First-principles data

We ran HSE12s on tetragonal MoRuAu (I4mm, no. 107) and found that its unit-cell volume (Z = 2) is 92.56 Å³ and its volume per atom is 15.43 Å³.